Heusler Co2MnGe | AM05 | net magnetization 1.2 μB/atom [experiment: saturation moment per atom 1.33 μB (bulk)]
Ca2Co2O5 (P4/mmm) | HSE06 hybrid DFT (remark: not the ground state; doubtful) | net magnetization 0.4 μB/atom
RbNiCl3 (P63/mmc) | r2SCAN+U | net magnetization 0.0 μB/atom
Mg6GeTe8 (P-42m) | r2SCAN+rVV10 | net magnetization 0.0 μB/atom
Ca4GdO(BO3)3 (Cm) | AM05 | net magnetization 0.4 μB/atom
BaFe2Se3 (Pm) | r2SCAN+rVV10 | net magnetization 0.0 μB/atom
MnRuRhGa (R3m), external pressure of 12 GPa | DFT-LDA | net magnetization 0.0 μB/atom
K2AgRhI6 (P-3m1) | r2SCAN+rVV10 | net magnetization 0.0 μB/atom
BaCr2S4 (Pmmn) | r2SCAN meta-GGA | net magnetization 0.0 μB/atom
Ba3FeO5 (Pnma) | r2SCAN+U | net magnetization 0.0 μB/atom
Co5Rh (Cm) | DFT (PBEsol) | net magnetization 1.4 μB/atom
Co3Al2 (R-3m) | DFT (PBEsol) | net magnetization 0.5 μB/atom
spinel CdGa2O4 (Fd-3m) | r2SCAN meta-GGA | net magnetization 0.0 μB/atom
Ca21Bi8Br18 (Fm-3m) | r2SCAN meta-GGA | net magnetization 0.0 μB/atom
Ti3B4N (R-3m) | r2SCAN meta-GGA | net magnetization 0.0 μB/atom
tetragonal FeTe (P4/nmm) | vdW-DF-cx | net magnetization 1.0 μB/atom
Tl2MnGeTe4 (I-42m) | r2SCAN+rVV10 | net magnetization 0.0 μB/atom
SrVO2 (R-3m), constrained to the CaVO2 lattice | LAK | net magnetization 0.7 μB/atom
MgMn4S5 (R-3m) | r2SCAN meta-GGA | net magnetization 0.0 μB/atom
Tl5USe4 (C2/m) | r2SCAN+rVV10 | net magnetization 0.0 μB/atom
doubly ordered perovskite NaNdMnWO6 | r2SCAN+U (remark: 4f moments left out) | net magnetization 0.0 μB/atom
EuUO4 (R-3m) | r2SCAN meta-GGA | net magnetization 1.2 μB/atom
Cs3OsO4 (I4/mmm) | SCAN | net magnetization 0.1 μB/atom
K2GeH2 (P-1) | r2SCAN meta-GGA (remark: the magnetic order is undecided) | net magnetization 0.0 μB/atom